Computed values

r2SCANh run on chalcopyrite CuGaSe2 in I-42d finished: second-order elastic constant C33 = 98.7 GPa, second-order elastic constant C44 = 44.9 GPa, second-order elastic constant C66 = 44.9 GPa
PBEsol run on MoPd3 in P63/mmc finished: second-order elastic constant C33 = 417.7 GPa, second-order elastic constant C44 = 73.22 GPa, polycrystalline Poisson's ratio ν (Hill average) = 0.325, polycrystalline longitudinal elastic wave velocity vl = 5.549 km s⁻¹, transverse sound velocity vt of the polycrystalline aggregate = 2.825 km s⁻¹, Debye characteristic temperature from elastic data = 385.9 K
PBEsol run on Sc3PdNi2 in #123 finished: second-order elastic constant C33 = 169.4 GPa, second-order elastic constant C44 = 50.87 GPa, polycrystalline Poisson's ratio ν (Hill average) = 0.338, polycrystalline longitudinal elastic wave velocity vl = 5.379 km s⁻¹, transverse sound velocity vt of the polycrystalline aggregate = 2.662 km s⁻¹, Debye characteristic temperature from elastic data = 353.4 K
PBEsol run on ZrV2Ga4 in #139 finished: second-order elastic constant C33 = 263.3 GPa, second-order elastic constant C44 = 94.53 GPa, polycrystalline Poisson's ratio ν (Hill average) = 0.227, polycrystalline longitudinal elastic wave velocity vl = 6.094 km s⁻¹, transverse sound velocity vt of the polycrystalline aggregate = 3.623 km s⁻¹, Debye characteristic temperature from elastic data = 484.4 K
rVV10 run on Nb2SnC MAX phase in P63/mmc finished: second-order elastic constant C33 = 242 GPa, second-order elastic constant C44 = 93.4 GPa, second-order elastic constant C66 = 74.1 GPa